When B2Co3Fe in No. 42 is calculated with SevenNet-l3i5 (machine-learned potential), the unit-cell volume is 210.0 Å³ and the number of formula units Z is 4. When B2 LuPd is calculated with r2SCANh, the unit-cell volume is 39.98 Å³ and the number of atoms in the cell is 2. When HgTe in P42/mnm is calculated with HSE06, the unit-cell volume is 299.6 Å³ and the number of formula units Z is 4. We ran r2SCAN+rVV10 on Hg3S2Se4Zn3 in No. 5 and found that its unit-cell volume is 570.5 Å³ and its number of formula units Z is 2. When Ge3InN5 in No. 19 is calculated with r2SCAN, the unit-cell volume is 481.7 Å³, the number of atoms in the cell is 36 and the volume per atom is 13.38 Å³. We ran BEEF-vdW on AlGa3P4 in No. 115 and found that its unit-cell volume is 167.6 Å³ and its number of formula units Z is 1. When KPtIn4 in P4/mmm is calculated with r2SCAN, the unit-cell volume is 188.5 Å³, the number of atoms in the cell is 6 and the volume per atom is 31.41 Å³. We ran r2SCAN+rVV10 on C13H13ClN2O in No. 2 and found that its unit-cell volume is 566.4 Å³ and its number of atoms in the cell is 60.